{"compound": "InAs/In0.5Al0.5As0.75Sb0.25 on AlSb(001)", "method": "HSE06 with spin–orbit coupling", "conduction band step from InAs to In0.5Al0.5As0.75Sb0.25 [eV]": 0.657, "valence band step from In0.5Al0.5As0.75Sb0.25 to InAs [eV]": -0.0421, "calculated E_g(InAs) [eV]": 0.175, "calculated E_g(In0.5Al0.5As0.75Sb0.25) [eV]": 0.791}
{"compound": "In0.625Al0.1875Ga0.1875P/AlGaAs (62.5% Al) heterojunction, strained to GaAs (001)", "method": "HSE06 with spin–orbit coupling", "conduction band step from In0.625Al0.1875Ga0.1875P to Al0.625Ga0.375As [eV]": 0.148, "valence band step from Al0.625Ga0.375As to In0.625Al0.1875Ga0.1875P [eV]": -0.216, "calculated E_g(In0.625Al0.1875Ga0.1875P) [eV]": 2.024, "calculated E_g(Al0.625Ga0.375As) [eV]": 1.955}
{"compound": "aluminum arsenide/indium phosphide heterojunction, strained to In0.8125Al0.1875P (001)", "method": "HSE06 with spin–orbit coupling", "conduction band step from AlAs to InP [eV]": -0.312, "valence band step from InP to AlAs [eV]": -0.049, "calculated E_g(AlAs) [eV]": 1.766, "calculated E_g(InP) [eV]": 1.405}
{"compound": "In0.8125Al0.1875As0.125P0.875/In0.625Ga0.375As0.5P0.5 heterojunction, strained to InP (001)", "method": "HSE06 with spin–orbit coupling", "conduction band step from In0.8125Al0.1875As0.125P0.875 to In0.625Ga0.375As0.5P0.5 [eV]": -0.309, "valence band step from In0.625Ga0.375As0.5P0.5 to In0.8125Al0.1875As0.125P0.875 [eV]": -0.284, "calculated E_g(In0.8125Al0.1875As0.125P0.875) [eV]": 1.573, "calculated E_g(In0.625Ga0.375As0.5P0.5) [eV]": 0.980}
{"compound": "GaSb/AlSb on AlAs0.25Sb0.75(001)", "method": "HSE06 with spin–orbit coupling", "conduction band step from GaSb to AlSb [eV]": 0.242, "valence band step from AlSb to GaSb [eV]": 0.453, "calculated E_g(GaSb) [eV]": 0.650, "calculated E_g(AlSb) [eV]": 1.34, "measured": "the interface of GaSb with AlSb: conduction band offset = 0.487 eV (AlSb's edge is the higher, 300 K), valence band offset = 0.4 eV (GaSb's edge is the higher, superlattice)"}
{"compound": "magnesium sulfide/ZnSeTe (31.25% Te) heterojunction, strained to GaAs (001)", "method": "HSE06 with spin–orbit coupling", "conduction band step from MgS to ZnSe0.6875Te0.3125 [eV]": -0.441, "valence band step from ZnSe0.6875Te0.3125 to MgS [eV]": -2.259, "calculated E_g(MgS) [eV]": 4.534, "calculated E_g(ZnSe0.6875Te0.3125) [eV]": 1.835}
{"compound": "InGaSb (93.75% In)/CdMgTe (75% Cd) heterojunction, strained to InSb (110)", "method": "HSE06 with spin–orbit coupling", "remark": "a layer has next to no gap; this method failed a lab check: barrier for electrons", "conduction band step from In0.9375Ga0.0625Sb to Cd0.75Mg0.25Te [eV]": 0.737}
{"compound": "Sr0.5Ca0.5SnO3/YScO3 on SrTiO3(001)", "method": "a dielectric-dependent hybrid with spin–orbit coupling", "remark": "this method failed a lab check: barrier for electrons", "conduction band step from Sr0.5Ca0.5SnO3 to YScO3 [eV]": 2.738}
{"compound": "zinc telluride/ZnMgTe (62.5% Zn) heterojunction, strained to ZnTe (001)", "method": "HSE06 with spin–orbit coupling", "conduction band step from ZnTe to Zn0.625Mg0.375Te [eV]": 0.057, "valence band step from Zn0.625Mg0.375Te to ZnTe [eV]": 0.233, "calculated E_g(ZnTe) [eV]": 1.989, "calculated E_g(Zn0.625Mg0.375Te) [eV]": 2.279}
{"compound": "AlAsP (43.75% P)/GaAsP (25% P) heterojunction, strained to GaAs (001)", "method": "HSE06 with spin–orbit coupling", "conduction band step from AlAs0.5625P0.4375 to GaAs0.75P0.25 [eV]": 0.253, "valence band step from GaAs0.75P0.25 to AlAs0.5625P0.4375 [eV]": -0.660, "calculated E_g(AlAs0.5625P0.4375) [eV]": 1.914, "calculated E_g(GaAs0.75P0.25) [eV]": 1.506}
{"compound": "Al0.375Ga0.625As/In0.3125Al0.6875P0.8125Sb0.1875 on Al0.375Ga0.625As(110)", "method": "HSE06 with spin–orbit coupling", "conduction band step from Al0.375Ga0.625As to In0.3125Al0.6875P0.8125Sb0.1875 [eV]": -0.301, "valence band step from In0.3125Al0.6875P0.8125Sb0.1875 to Al0.375Ga0.625As [eV]": 0.015, "calculated E_g(Al0.375Ga0.625As) [eV]": 1.805, "calculated E_g(In0.3125Al0.6875P0.8125Sb0.1875) [eV]": 1.519}
{"compound": "HgMgSe (50% Hg)/In0.5625Al0.4375As0.5P0.1875Sb0.3125 heterojunction, strained to GaSb (110)", "method": "HSE06 with spin–orbit coupling", "remark": "this method failed a lab check: barrier for electrons", "conduction band step from Hg0.5Mg0.5Se to In0.5625Al0.4375As0.5P0.1875Sb0.3125 [eV]": 0.436}